Mn2Mg11O13 (space group Immm, #71) was studied in r²SCAN+U, where its shear modulus equals 120 GPa and its Young's modulus equals 290 GPa. Within r2SCAN, Al9Ni3Y (space group R32, #155) is found to have a shear modulus of 85.8 GPa, a Young's modulus of 206 GPa, a Poisson ratio of 0.20, a density of 4.08 g/cm³, a hydrostatic bulk modulus of 114 GPa and a universal anisotropy index of 0.02. Experiment gives Ba2GdCu3O7 (Pmmm) a bulk modulus of 155 GPa (powder, oxygen content 7-δ, high-pressure X-ray diffraction). Gd-123 (GdBCO) was studied in r2SCAN, where its shear modulus equals 64.9 GPa, its Young's modulus equals 166 GPa, its Poisson ratio equals 0.28, its density equals 7.02 g/cm³, its hydrostatic bulk modulus equals 122 GPa and its universal anisotropy index equals 0.41. PrTaO4 (space group P21/c) was studied in r2SCAN, where its shear modulus equals 48.0 GPa, its Young's modulus equals 130 GPa, its Poisson ratio equals 0.36, its density equals 7.94 g/cm³, its hydrostatic bulk modulus equals 145 GPa and its universal anisotropy index equals 6.7. Within r2SCAN, CuMgAs (space group P4/nmm, #129) is found to have a shear modulus of 39 GPa and a Young's modulus of 101 GPa. GaMo5C2 (space group Immm, #71) was studied in r2SCAN, where its shear modulus equals 116 GPa and its Young's modulus equals 305 GPa. Experiment gives V2O5 (Pmmn) a density of 3.32 g/cm³ (293 K) and a bulk modulus of 50 GPa. V2O5 (vanadium(V) oxide) (space group P21/c, #14) was studied in r²SCAN+rVV10, where its shear modulus equals 33.6 GPa, its Young's modulus equals 75.6 GPa, its Poisson ratio equals 0.12, its density equals 3.54 g/cm³, its hydrostatic bulk modulus equals 33.0 GPa and its universal anisotropy index equals 0.58. Within r2SCAN, KVO2(SeO4)·3H2O (space group P21) is found to have a shear modulus of 17.5 GPa, a Young's modulus of 44.1 GPa, a Poisson ratio of 0.26, a density of 2.68 g/cm³, a hydrostatic bulk modulus of 27.7 GPa and a universal anisotropy index of 1.7. Within r2SCAN, RhSrBaO4 (space group I4mm, #107) is found to have a shear modulus of 57.7 GPa, a Young's modulus of 150 GPa, a Poisson ratio of 0.30, a density of 6.43 g/cm³, a hydrostatic bulk modulus of 127 GPa and a universal anisotropy index of 0.29. Within r²SCAN+rVV10, BaSr2AsN (space group P4/mmm) is found to have a shear modulus of 37.7 GPa, a Young's modulus of 90.3 GPa, a Poisson ratio of 0.20, a density of 4.79 g/cm³, a hydrostatic bulk modulus of 50.0 GPa and a universal anisotropy index of 0.31. Within r²SCAN+D4, Te2SO7 (space group Pmn21, #31) is found to have a shear modulus of 22 GPa and a Young's modulus of 54 GPa. Within r2SCAN, Ag2GeTe2S (space group Cmc21, #36) is found to have a shear modulus of 13 GPa and a Young's modulus of 36 GPa. Within r2SCAN, Y10NiCd3 (space group P63/mmc) is found to have a shear modulus of 28.2 GPa, a Young's modulus of 71.9 GPa, a Poisson ratio of 0.27, a density of 5.39 g/cm³, a hydrostatic bulk modulus of 52.6 GPa and a universal anisotropy index of 0.03. Within r2SCAN, ZnSc3O (space group Pm-3m, #221) is found to have a shear modulus of 83 GPa and a Young's modulus of 199 GPa. Within r2SCAN, Cu4ThLi (space group F-43m, #216) is found to have a shear modulus of 39 GPa and a Young's modulus of 103 GPa. CuPtHf (space group I4mm, #107) was studied in r2SCAN, where its shear modulus equals 69.5 GPa, its Young's modulus equals 185 GPa, its Poisson ratio equals 0.33, its density equals 15 g/cm³, its hydrostatic bulk modulus equals 180 GPa and its universal anisotropy index equals 1.1.